Computed values

## indium gallium aluminum arsenide (In2Ga2AlAs5) in I-4m2
HISS results
volume of the unit cell: 490.8 Å³
number of atoms in the cell: 20
volume per atom: 24.54 Å³

## intermetallic Fe3Ni2Pd3 in Cmmm
PBEsol results
volume of the unit cell: 199.6 Å³
number of formula units Z: 2